With r2SCAN, we obtain for Rh2 Zn5 (Pbam) a g(EF) of 0.33 per eV per atom.
Calculations on Ca1 Cu4 Ga1 (Cmmm) with r2SCAN yield a g(EF) of 0.41 per eV per atom.
Calculations on Ta5 Ti2 (I4/mmm) with r2SCAN yield a g(EF) of 1.30 per eV per atom.
With r2SCAN+rVV10, we obtain for La1 S1 Sb1 (P4/nmm) a g(EF) of 0.089 per eV per atom.
Calculations on Sr3In2Al (Pnma) with r2SCAN yield a g(EF) of 0.52 per eV per atom.
With r2SCAN, we obtain for Cu2 Sn2 Y1 (C2/m) a g(EF) of 0.23 per eV per atom.
With r2SCAN, we obtain for Al2 Cu1 La2 (C2/m) a g(EF) of 0.72 per eV per atom.
Calculations on Au3 Cs2 H6 (C2/m) with r2SCAN yield a g(EF) of 0.044 per eV per atom.
Calculations on CrNi12Si3 (P4/mmm) with r2SCAN yield a g(EF) of 0.57 per eV per atom.
Calculations on Cl12 Cs5 V2 (P-1) with r2SCAN+U+rVV10 yield a g(EF) of 0.33 per eV per atom.
Calculations on Ir1 Rh3 (P4/mmm) with r2SCAN yield a g(EF) of 1.14 per eV per atom.
Calculations on YMnAl2 (Cmcm) with r2SCAN yield a g(EF) of 0.52 per eV per atom.
Calculations on Cr1 Ge1 V2 (P4_2/mmc) with r2SCAN yield a g(EF) of 0.53 per eV per atom.
With r2SCAN, we obtain for Co1 Ga2 Ir2 Mn2 V1 (P-4m2) a g(EF) of 0.44 per eV per atom.
With r2SCAN, we obtain for rock salt VC a g(EF) of 0.54 per eV per atom.
With r2SCAN, we obtain for Ac4 Ir2 Rh1 (C2/m) a g(EF) of 0.51 per eV per atom.
With r2SCAN, we obtain for antiperovskite Fe3SnC a g(EF) of 0.42 per eV per atom.
With r2SCAN, we obtain for Ba2 Ge1 Pd6 Sb1 (C2/m) a g(EF) of 0.42 per eV per atom.
Calculations on ordered LaPd2Ge0.5Si1.5 (P-4m2) with r2SCAN yield a g(EF) of 0.51 per eV per atom.
With r2SCAN, we obtain for Ca3 Ge2 Pd2 (Pbcm) a g(EF) of 0.33 per eV per atom.
Calculations on Al3 Zr4 (P6/mmm) with r2SCAN yield a g(EF) of 0.47 per eV per atom.
With r2SCAN, we obtain for MoCr2Ge (P42/mmc) a g(EF) of 0.60 per eV per atom.
Calculations on Fe1 Si3 Y1 (I4mm) with r2SCAN yield a g(EF) of 0.38 per eV per atom.
Calculations on CoNi14Rh (Amm2) with r2SCAN yield a g(EF) of 1.12 per eV per atom.